Calculated properties

Task: estimate the DFT-HSE06 result for trigonal Rb3Eu(PO4)2 (P-3m1).
Answer: computed Eg (direct) 2.89 eV